compound; symmetry; method; remark; result
BiSr2; No. 139; r²SCAN; -; net magnetic moment 0.00 μB/formula unit
Nb2O3F3; R-3m; r²SCAN; -; net magnetic moment 0.00 μB/formula unit
Nb2SiS; No. 187; r²SCAN; -; net magnetisation per formula unit 0.00 μB
Ta6NbFe5; Immm; r²SCAN; -; net magnetisation per formula unit 4.41 μB
DyLiS2; No. 166; r²SCAN; 4f moments left out; net moment 0.00 μB/formula unit
VMgO2; No. 166; GGA-PBE; -; total magnetic moment 0.00 μB/formula unit
SnV2PtS8; No. 10; rVV10; another spin order may be lower; magnetic moment 1.80 μB per formula unit
Co4NbTi3; No. 166; r²SCAN; another spin order may be lower; total spin moment 4.77 μB per formula unit
Ag2NbO3; R-3; r²SCAN; -; total spin moment 0.00 μB/formula unit
HfAlCrN3; No. 107; GGA-PBEsol; another spin order may be lower; net magnetic moment 2.41 μB/formula unit
Ti10MgH8; No. 166; GGA-PBE; -; net magnetic moment 0.00 μB/formula unit
Cs2Te5; No. 63; HSEsol; -; total magnetic moment per formula unit 0.00 μB